Simulation summary

Pb₂CaS₃ in P3̄m1 by PBEsol -> Debye temperature from elastic wave velocities 266.3 K
Ru₂RhAl in P4/mmm by r2SCAN -> Debye temperature from elastic wave velocities 431.6 K
InAlO₃ in R3̄ by PBEsol -> Debye temperature from elastic wave velocities 592.4 K
TiAuIn₂ in P4/mmm by PBEsol -> Debye temperature from elastic wave velocities 264.2 K
LaCoPt₂Al₂ in Cccm by PBEsol -> Debye temperature from elastic wave velocities 349.3 K